Within r2SCAN, Cu1 Tb1 Te2 (P3m1) is found to have a volume of the conventional unit cell (Z = 1) of 113.0 Å³.

tetragonal strontium titanate (I4/mcm) was studied in rigid-ion Morse (force field) (remark: doubtful), where its volume of the conventional unit cell equals 241.4 Å³ and its number of atoms in the cell equals 20.

HfZr2N4 (Pnma) was studied in HSE06, where its volume of the conventional unit cell equals 341.0 Å³ and its number of atoms in the cell equals 28.

Within MACE-MPA-0 (machine-learned potential), Ge13 Pb3 (P3m1) is found to have a volume of the conventional unit cell of 424.3 Å³, a number of atoms in the cell of 16 and a volume per atom of 26.52 Å³.

Within r2SCAN, CuAu-ordered GaAlN₂ is found to have a volume of the conventional unit cell of 43.65 Å³ and a number of formula units Z of 1.

As1 B12 P1 (R3m) was studied in PBEsol, where its volume of the conventional unit cell (hexagonal axes) equals 375.1 Å³, its number of atoms in the cell equals 42 and its volume per atom equals 8.930 Å³.

Within MACE-MPA-0 (machine-learned potential), Ge4 Ni1 Pt1 (P2₁2₁2) is found to have a volume of the conventional unit cell (Z = 2) of 204.8 Å³ and a volume per atom of 17.07 Å³.

Within r2SCAN, Cu5 Li12 Na1 Sn6 (P3m1) is found to have a volume of the conventional unit cell (Z = 1) of 387.6 Å³.